## tetragonal Ba3ScGe [P4/nmm, No. 129]
r²SCAN, from the Fermi surface results
mean plasma frequency: 1.24 eV

## rhombohedral ZnAl4 [R-3m, No. 166]
r²SCAN, from the Fermi surface results
mean plasma frequency: 10.61 eV

## Cu6Zn6Al [I4/mmm]
r²SCAN, from the Fermi surface results
mean plasma frequency: 8.31 eV

## cubic AgSe [F-43m, No. 216]
r²SCAN, from the Fermi surface results
mean plasma frequency: 5.17 eV

## Cu3Au [I4/mmm]
r²SCAN, from the Fermi surface results
mean plasma frequency: 8.16 eV

## orthorhombic HfGe [Cmcm, No. 63]
r²SCAN, from the Fermi surface results
mean plasma frequency: 3.77 eV

## monoclinic CsTa2RuTe2Se [P21/m, No. 11]
r²SCAN, from the Fermi surface results
mean plasma frequency: 1.49 eV

## hexagonal TiPd3 [P63/mmc, No. 194]
PBEsol, from the Fermi surface results
mean plasma frequency: 2.57 eV

## trigonal Cu3Zn2Ga [P3m1, No. 156]
r²SCAN, from the Fermi surface results
mean plasma frequency: 4.18 eV